Computed values

With hybrid DFT (HSE06), we obtain for monoclinic C3S2Cl4 (P2_1/c) a theoretical minimum vertical gap between the valence and conduction bands of 2.68 eV and a theoretical Eg^SOC of 2.67 eV.
With r2SCAN+rVV10, we obtain for Sc4SnSbTe2 (P2/m) an interband ε2 at 0.5 eV of 5.3, an interband ε2 at 0.75 eV of 8.6, an interband ε2 at 1 eV of 11, an interband ε2 at 1.25 eV of 12, an interband ε2 at 1.5 eV of 14 and an interband ε2 at 2 eV of 12.
Calculations on orthorhombic Cu3Ni4Ge (Pmma) with DFT (r2SCAN) yield a real part of the dielectric constant at a wavelength of 633 nm of -8.4 and an ε2 at 633 nm of 17.
Calculations on hexagonal CaRbP3O9 (P-6c2) with r2SCAN + SOC yield a spin-orbit-induced spin splitting in the valence band of 3 meV and an energy separation of the spin-split conduction bands of 0.00 meV.
With r2SCAN + SOC, we obtain for orthorhombic Sn2BaO3 (Imma) a spin-orbit-induced spin splitting in the valence band of 0.00 meV, a k-linear spin-splitting coefficient of the valence band of 0.00 eV Å, an energy separation of the spin-split conduction bands of 0.00 meV and a conduction-band spin-splitting constant α of 0.00 eV Å.
Calculations on monoclinic C8H2F4O4 (C2/m) with SevenNet-0+D3(BJ) (machine-learned potential) (remark: doubtful: it relaxed to a cell whose proportions differ from the given one's by over 8%) yield a volume of 14 Å³ per atom.
With r2SCAN+rVV10, we obtain for triclinic C20H28CuN10O8 (P-1) a copper site moment of 0.67 Bohr magnetons.
With DFT (r2SCAN), we obtain for diffusion of interstitial Hf in gallium nitride (q=+2) (remark: In r2SCAN a form with the displaced host atom further from the guest, or the host further rearranged, lies up to 0.1 eV below the lowest compact form; this method missed its lab check) a hopping barrier within the (0 0 1) plane of 1.91 eV.
Calculations on Sc3Hf4N8 (C2/m) with DFT (r2SCAN) yield a N(EF) with SOC of 0.11 per eV per atom and a binding energy per atom relative to free atoms (SOC included) of 6.92 eV atom⁻¹.
Calculations on YAuGa3 (I4mm) with DFT (r2SCAN) yield an interband ε2 at 0.5 eV of 8.8, an interband ε2 at 0.75 eV of 36, an interband ε2 at 1 eV of 52, an interband ε2 at 1.25 eV of 27, an interband ε2 at 1.5 eV of 38 and an interband ε2 at 2 eV of 32.
With r2SCAN+rVV10, we obtain for orthorhombic perovskite cesium calcium iodide an electron effective mass m* of 0.83 m_e.
Calculations on monoclinic TiCrLi2Se4 (P2/m) with r2SCAN + SOC yield a spin magnetization μ₀M of 0.31 T.
Calculations on orthorhombic IrPdTe3 (Cmc2_1) with DFT (r2SCAN) yield a real part of the dielectric constant at a wavelength of 633 nm of 4.0 and an ε2 at 633 nm of 15.
With HSE06 + SOC, we obtain for tetragonal In3AgP2Te2 (P-4m2) a 300 K thermoelectric power (TEP) without doping of -638 μV K⁻¹, a 600 K thermoelectric power (TEP) without doping of -378 μV K⁻¹ and a 900 K thermoelectric power (TEP) without doping of -250 μV K⁻¹.
Calculations on monoclinic Zn4Au2Ag3 (C2/m) with DFT (r2SCAN) yield a mean Bader effective charge QB of Ag of -0.09 e, a mean Bader effective charge QB of Au of -0.76 e and a mean Bader effective charge QB of Zn of 0.45 e.
With DFT (r2SCAN), we obtain for trigonal sodium hexachlororhodate(III) (P-31c) an EFG Vzz (Rh) of 0.30 ×10²¹ V/m², a ηQ(Rh) of 0.00, an EFG Vzz (Cl) of 18.2 ×10²¹ V/m², a ηQ(Cl) of 0.10, a Cl quadrupolar coupling constant CQ (absolute value) of 36.0 MHz and a highest pure quadrupole resonance frequency of chlorine of 18.1 MHz.
Calculations on Na4ThNp3S8 (R-3m) with DFT (r2SCAN) yield a thorium 6d density of states at the Fermi energy per eV per thorium atom of 0.70, a thorium 5f density of states at the Fermi energy per eV per thorium atom of 0.37, a neptunium 6d density of states at the Fermi energy per eV per neptunium atom of 0.64, a neptunium 5f density of states at the Fermi energy per eV per neptunium atom of 0.61 and a sulfur 3p density of states at the Fermi energy per eV per sulfur atom of 0.055.
Calculations on rhombohedral calcium nitride chloride (R-3m) with r2SCAN+rVV10 yield a volume of 19 Å³ per atom.
With r2SCAN+U, we obtain for the (001) facet of phosphophyllite (Zn2Fe(PO4)2·4H2O) (top layer O (out of PO), then O, H, P (out of PO) and H) a surface relaxation Δz of the outer O atoms (relative to the slab center, outward positive) of -0.11 angstrom.
Calculations on orthorhombic Sn2NiSc (Cmcm) with DFT (r2SCAN) yield a theoretical Eg^SOC of 0.00 eV.
Calculations on electron transport in monoclinic CdK2P2O7 (C2/c) with HSE06 + SOC yield a thermopower S with 1e+18 carriers/cm³ at 600 K of -497 μV K⁻¹, a thermopower S with 1e+19 carriers/cm³ at 600 K of -302 μV K⁻¹ and a thermopower S with 1e+20 carriers/cm³ at 600 K of -127 μV K⁻¹.
Calculations on the 193Ir Mössbauer parameters of rhombohedral IrLaBa3O6 (R-3c) with DFT (r2SCAN) yield an Ir Mössbauer isomer shift with respect to iridium metal of -1.92 mm/s.
Calculations on Rb2MnF4 (I4/mmm) with r2SCAN+U+rVV10 yield an incompressibility of 49 GPa.
With DFT (r2SCAN), we obtain for La2NiZn (R3m) an electronic density of states near the Fermi level (within about 0.2 eV) of 1.081 states/eV per atom, a mean carrier speed at the Fermi energy of 2.337 10⁵ m/s, an intraband plasma frequency ωp (isotropic average) of 2.740 eV, an ωp (basal plane) of 3.066 eV, a Drude plasma energy ħω_p along the c axis of 1.929 eV and an orientationally averaged ρλ figure of merit of 19.57 10⁻¹⁶ Ω m².